At the r2SCAN level, BiOsSe [P21/c] shows a total spin moment of 0.00 μB/formula unit.
According to LDA, CrO3Pb [Pm-3m, no. 221] (remark: not the ground state) has a total spin moment of 1.9 μB/formula unit.
According to HSE06+D3, Br2HY [P6_3/mmc, no. 194] has a total spin moment of 0.00 μB/formula unit.
According to r2SCANh, Fe2GeS4 [I-4] has a total spin moment of 0.00 μB/formula unit.
At the r2SCAN level, Cu3ScO6 [C2/c] shows a total spin moment of 0.00 μB/formula unit.
According to PBE, Ag3As2Na3 [R-3m, no. 166] has a total spin moment of 0.00 μB/formula unit.
At the r2SCAN level, ZnSi2B12 [Pnma] shows a total spin moment of 0.00 μB/formula unit.
At the r2SCAN+rVV10 level, indium(II) oxide [I4/mmm, no. 139] shows a total spin moment of 0.00 μB/formula unit.
According to r2SCAN, LiMnIrO6 [P-31m] (remark: another spin order may be lower) has a total spin moment of 2.00 μB/formula unit.
According to r2SCAN, Au5PmZn [I-4m2, no. 119] (remark: 4f moments left out) has a total spin moment of 0.00 μB/formula unit.
According to PBEsol, Cr2SiO4 [Fddd] (remark: it relaxed far from the starting structure; in its own antiferromagnetic order) has a total spin moment of 0.00 μB/formula unit.
According to r2SCAN, MoCrSi4 [Cmmm] has a total spin moment of 0.00 μB/formula unit.
At the r2SCAN level, MoPt2 [P2/m] shows a total spin moment of 0.00 μB/formula unit.
At the r2SCAN level, CrB-type RuTh shows a total spin moment of 0.00 μB/formula unit.
According to PBEsol, LiNiPd2 [P4/mmm, no. 123] (remark: the magnetic order is undecided) has a total spin moment of 0.47 μB/formula unit.
According to r2SCAN, I4TlY [C2/c, no. 15] has a total spin moment of 0.00 μB/formula unit.
At the r2SCAN level, IrNiTa [Pnma, no. 62] shows a total spin moment of 0.00 μB/formula unit.
At the N12 level, Fe3V [I4/mmm, no. 139] (remark: doubtful; another spin order may be lower) shows a total spin moment of 5.15 μB/formula unit.
According to AM05, Fe7Sn4 [P-6m2] (remark: another spin order may be lower) has a total spin moment of 15.47 μB/formula unit.
According to r2SCAN, Ba5TbTe3 [P6_3/mmc, no. 194] (remark: 4f moments left out; the magnetic order is undecided) has a total spin moment of 1.00 μB/formula unit.
At the PBEsol+SOC level, Co2RhSnY2 [C2/m, no. 12] (remark: another spin order may be lower) shows a total spin moment of 0.61 μB/formula unit.
According to r2SCAN, Pr2O3 [P-3m1] (remark: other calculations of this phase find no net moment) has a total spin moment of 4.00 μB/formula unit.
According to r2SCAN+rVV10, ZnGa2Sn2S8 [P-4] has a total spin moment of 0.00 μB/formula unit.
At the r2SCAN+U level, CaCo2O8P2 [P-1, no. 2] shows a total spin moment of 0.00 μB/formula unit.